Simulation summary

Calculations on Pt2LaSi2 in #129 with PET-OMat-S (machine-learned potential) yield a cell volume V (Z = 2) of 184.6 Å³.

Calculations on SiO2 in I-4 with PBEsol yield a cell volume V of 387.4 Å³ and a number of atoms in the cell of 24.

With r2SCAN, we obtain for Ga7AgCa2 in #99 a cell volume V of 198.2 Å³, a number of formula units Z of 1 and a volume per atom of 19.82 Å³.

Calculations on Hf2PbSrO6 in #146 with r2SCAN yield a cell volume V (hexagonal axes, 30 atoms) of 416.4 Å³.

With r2SCAN, we obtain for HfCoH6 in C2/m a cell volume V (Z = 4) of 213.8 Å³.

With r2SCAN, we obtain for BeCd4S5 in #82 a cell volume V of 453.0 Å³, a number of formula units Z of 2 and a volume per atom of 22.65 Å³.

Calculations on Ti2ZrHfSe8 in #25 with PBE+D3(BJ) yield a cell volume V (12 atoms) of 287.6 Å³.

With r2SCAN, we obtain for In2SbP in #115 a cell volume V of 120.9 Å³ and a number of formula units Z of 1.

With r2SCAN+U, we obtain for PuScBaO6 in #163 a cell volume V of 299.0 Å³ and a number of atoms in the cell of 18.

With PBE, we obtain for CoZnO2 in P3m1 (remark: not the ground state) a cell volume V of 48.67 Å³, a number of atoms in the cell of 4 and a volume per atom of 12.17 Å³.

Calculations on wurtzite BAs in P63mc with CHGNet 0.3.0 (machine-learned potential) yield a cell volume V of 56.24 Å³ and a number of atoms in the cell of 4.

With MACE-MPA-0 (machine-learned potential), we obtain for GeZr3SnO10 in #160 a cell volume V (hexagonal axes) of 495.3 Å³ and a number of formula units Z of 3.

Calculations on CsRbGeI4 in I4mm with r2SCAN+rVV10 yield a cell volume V of 628.2 Å³, a number of formula units Z of 2 and a volume per atom of 44.87 Å³.

With PBE+U, we obtain for Mn2MgCa2O7 in #139 a cell volume V (Z = 2) of 268.3 Å³.

Calculations on Pd2RuV in #123 with r2SCAN yield a cell volume V (4 atoms) of 55.93 Å³.

Calculations on PtZrGe in #216 with r2SCAN yield a cell volume V of 234.9 Å³, a number of formula units Z of 4 and a volume per atom of 19.58 Å³.